Computed values

Ca2LaSn (P4/mmm), 119Sn Mössbauer spectrum
functional: r²SCAN
isomer shift against CaSnO3 or SnO2 (Sn): 1.76 mm/s
quadrupole splitting (Sn): -0.70 mm/s
field gradient Vzz (Sn): 8.42 ×10²¹ V/m²
field gradient's asymmetry (Sn): 0.00

MnNi9Sn2 (P4/mmm), 119Sn Mössbauer spectrum
functional: r²SCAN
isomer shift against CaSnO3 or SnO2 (Sn): 1.39 mm/s
quadrupole splitting (Sn): -0.07 mm/s
field gradient Vzz (Sn): 0.80 ×10²¹ V/m²
field gradient's asymmetry (Sn): 0.00

K2NpSnO6 (Fm-3m, #225), 119Sn Mössbauer spectrum
functional: r²SCAN
isomer shift against CaSnO3 or SnO2 (Sn): 0.13 mm/s
quadrupole splitting (Sn): 0.00 mm/s
field gradient Vzz (Sn): 0.016 ×10²¹ V/m²
field gradient's asymmetry (Sn): 0.00

Cs2Bi2SnS6 (C2/m, #12), 119Sn Mössbauer spectrum
functional: r2SCAN+rVV10
isomer shift against CaSnO3 or SnO2 (Sn): 1.06 mm/s
quadrupole splitting (Sn): 0.18 mm/s
field gradient Vzz (Sn): -2.15 ×10²¹ V/m²
field gradient's asymmetry (Sn): 0.28

CsInSnCl6 (P312, #149), 119Sn Mössbauer spectrum
functional: r2SCAN+rVV10
isomer shift against CaSnO3 or SnO2 (Sn): 4.41 mm/s
quadrupole splitting (Sn): -0.19 mm/s
field gradient Vzz (Sn): 2.26 ×10²¹ V/m²
field gradient's asymmetry (Sn): 0.00

Pt8Sn (I4/mmm), 119Sn Mössbauer spectrum
functional: r²SCAN
isomer shift against CaSnO3 or SnO2 (Sn): 1.02 mm/s
quadrupole splitting (Sn): -0.03 mm/s
field gradient Vzz (Sn): 0.39 ×10²¹ V/m²
field gradient's asymmetry (Sn): 0.00

BaSr2SnO5 (Immm), 119Sn Mössbauer spectrum
functional: r²SCAN
isomer shift against CaSnO3 or SnO2 (Sn): 0.17 mm/s
quadrupole splitting (Sn): 0.25 mm/s
field gradient Vzz (Sn): -2.99 ×10²¹ V/m²
field gradient's asymmetry (Sn): 0.26

InGa2Sn2 (P4/mbm, #127), 119Sn Mössbauer spectrum
functional: r²SCAN
isomer shift against CaSnO3 or SnO2 (Sn): 2.68 mm/s
quadrupole splitting (Sn): 0.41 mm/s
field gradient Vzz (Sn): -4.54 ×10²¹ V/m²
field gradient's asymmetry (Sn): 0.79

K10SrSn12 (I-43m, #217), 119Sn Mössbauer spectrum
functional: r²SCAN
isomer shift against CaSnO3 or SnO2 (Sn): 2.27 mm/s
quadrupole splitting (Sn): 0.89 mm/s
field gradient Vzz (Sn): -9.54 ×10²¹ V/m²
field gradient's asymmetry (Sn): 0.90

SrSn2Se4 (Cmcm), 119Sn Mössbauer spectrum
functional: r2SCAN+rVV10
isomer shift against CaSnO3 or SnO2 (Sn): 2.59 mm/s
quadrupole splitting (Sn): 0.64 mm/s
field gradient Vzz (Sn): -7.77 ×10²¹ V/m²
field gradient's asymmetry (Sn): 0.05

MgRuPdSn (F-43m, #216), 119Sn Mössbauer spectrum
functional: r²SCAN
isomer shift against CaSnO3 or SnO2 (Sn): 1.26 mm/s
quadrupole splitting (Sn): 0.00 mm/s

Ba3PdSn2O9 (P-3m1), 119Sn Mössbauer spectrum
functional: r²SCAN
isomer shift against CaSnO3 or SnO2 (Sn): 0.06 mm/s
quadrupole splitting (Sn): -0.01 mm/s
field gradient Vzz (Sn): 0.107 ×10²¹ V/m²
field gradient's asymmetry (Sn): 0.00

Tl2CdSnSe4 (I-42m, #121), 119Sn Mössbauer spectrum
functional: r2SCAN+rVV10
isomer shift against CaSnO3 or SnO2 (Sn): 1.59 mm/s
quadrupole splitting (Sn): 0.15 mm/s
field gradient Vzz (Sn): -1.83 ×10²¹ V/m²
field gradient's asymmetry (Sn): 0.00

FeRh4Zn2Sn (P4/mmm, #123), 119Sn Mössbauer spectrum
functional: r²SCAN
isomer shift against CaSnO3 or SnO2 (Sn): 1.27 mm/s
quadrupole splitting (Sn): -0.05 mm/s
field gradient Vzz (Sn): 0.54 ×10²¹ V/m²
field gradient's asymmetry (Sn): 0.00

SnGe2Te3 (Immm), 119Sn Mössbauer spectrum
functional: r2SCAN+rVV10
isomer shift against CaSnO3 or SnO2 (Sn): 3.38 mm/s
quadrupole splitting (Sn): 0.26 mm/s
field gradient Vzz (Sn): -3.08 ×10²¹ V/m²

kesterite Cu2MgSnSe4, 119Sn Mössbauer spectrum
functional: r²SCAN
isomer shift against CaSnO3 or SnO2 (Sn): 1.89 mm/s
quadrupole splitting (Sn): 0.01 mm/s
field gradient Vzz (Sn): -0.104 ×10²¹ V/m²
field gradient's asymmetry (Sn): 0.00